DFT results

Calculations on Ta2Au in I4/mmm with r²SCAN yield a computed band gap of 0.00 eV.

As measured, SrO (Fm-3m) has a band gap of 6.0 eV. With QSGW with the vertex, we obtain for rock-salt SrO in Fm-3m (based on the r2SCAN crystal structure) a computed band gap of 6.53 eV.

Calculations on Sn3Sb6Te11Se in Cm with rev-vdW-DF2 (remark: doubtful: the gap is so narrow that the bands may be crossed or inverted) yield a computed band gap of 0.09 eV.

In experiments on RbBiGeS4 (monoclinic), the band gap is 2.23 eV. Calculations on RbBiGeS4 in P21/c (on the r2SCAN+rVV10 structure) with HSE yield a computed band gap of 2.58 eV.